Hg4TeSO8 (P2) / MACE-MPA-0+D3(BJ) (machine-learned potential) / unit-cell volume 263.0 Å³ / number of atoms in the cell 14
sodium tetrabromogallate (Cmcm, orthorhombic) / MACE-MPA-0+D3(BJ) (machine-learned potential) / volume of the unit cell (Z = 4) 824.8 Å³
Sr2Pd2Sn (C2/c, monoclinic) / r2SCAN / unit cell volume 511.0 Å³ / number of atoms in the cell 20
ordered HfGe0.4Si0.6O4 (I-4, tetragonal) / r2SCAN / unit-cell volume 1333 Å³ / number of atoms in the cell 120
Ni2MnSi (I4/mmm, tetragonal) / r2SCAN / volume of the conventional unit cell (Z = 2) 91.04 Å³
NbCo2Al5 (I4/mmm, tetragonal) / r2SCAN / unit-cell volume 216.6 Å³ / number of atoms in the cell 16
zabuyelite (dilithium carbonate) / HSE06 / cell volume V (Z = 4) 234.7 Å³
Sc2In2P3F3 (C2) / PBEsol / volume of the unit cell (Z = 2) 399.1 Å³
Ti2TaC2 (C2/c) / LDA / unit cell volume 238.6 Å³ / number of atoms in the cell 20 / volume per atom 11.93 Å³
CdHg2Te3 (P3m1, trigonal) / Stillinger-Weber (force field) / unit cell volume 202.8 Å³ / number of atoms in the cell 6
potassium metaarsenate (P-1, triclinic) / r2SCAN / volume of the unit cell (30 atoms) 529.5 Å³ / volume per atom 17.65 Å³
Bi2S2Te (Immm, orthorhombic) / LDA / unit cell volume (Z = 2) 308.7 Å³
CdZn4S5 (R3m, rhombohedral) / r2SCAN / volume of the unit cell (hexagonal axes) 619.4 Å³ / number of formula units Z 3 / volume per atom 20.65 Å³
Cs2MnO3 (I212121, orthorhombic) / r2SCAN+U / volume of the conventional unit cell 467.8 Å³ / number of formula units Z 4
MoCo4Al5 (P4/mmm, tetragonal) / HISS / cell volume 116.5 Å³ / number of formula units Z 1
Ti2ZrS4Se2 (P3m1, trigonal) / HSE06+D3(BJ) / unit cell volume (Z = 1) 177.7 Å³ / volume per atom 19.74 Å³
L21 ScCu2In / r2SCAN / unit cell volume (Z = 4) 257.4 Å³ / volume per atom 16.09 Å³
Zn2FeTeO6 (P1) / r2SCAN+U / unit cell volume 109.2 Å³ / number of atoms in the cell 10
Mg3CdN2I2 (Cmm2, orthorhombic) / PBE+D3 / unit cell volume 363.1 Å³ / number of formula units Z 2 / volume per atom 22.70 Å³
SiO2 (P-3m1) / HSE06+D3(BJ) / volume of the unit cell (3 atoms) 27.39 Å³ / volume per atom 9.129 Å³
WMoSe4 (P-6m2, hexagonal) / r2SCAN+rVV10 / unit cell volume 124.4 Å³ / number of formula units Z 1
Lu3Te4 (Cmmm, orthorhombic) / r2SCAN / volume of the unit cell (Z = 2) 433.6 Å³
LaIrPd (Imma, orthorhombic) / r2SCAN / cell volume V (12 atoms) 231.9 Å³
AgAuBi2O4 (C2/m) / HSE06 / unit cell volume 295.8 Å³ / number of formula units Z 2
W3MoGe2Si6 (C2/m) / PBE / unit cell volume (24 atoms) 338.2 Å³ / volume per atom 14.09 Å³
Lu2VMnC3 (Cm) / r2SCAN / cell volume V 182.7 Å³ / number of atoms in the cell 14 / volume per atom 13.05 Å³
Ti4MoIr3 (P4/mmm, tetragonal) / SevenNet-l3i5 (machine-learned potential) / volume of the unit cell 123.1 Å³ / number of atoms in the cell 8
Al6GaP4As3 (R3m, rhombohedral) / GFN1-xTB (tight binding) / conventional cell volume (hexagonal axes, 42 atoms) 911.2 Å³ / volume per atom 21.70 Å³
Al13Os4 (C2/m) / PET-OMat-S (machine-learned potential) / cell volume V 529.2 Å³ / number of atoms in the cell 34
YNiPt2 (P63/mmc, hexagonal) / r2SCAN / volume of the conventional unit cell 145.0 Å³ / number of atoms in the cell 8
PbTe (Cmcm) / LDA / unit cell volume (8 atoms) 253.3 Å³
YbPtAuIn (F-43m, cubic) / PBEsol / cell volume V (16 atoms) 309.6 Å³ / volume per atom 19.35 Å³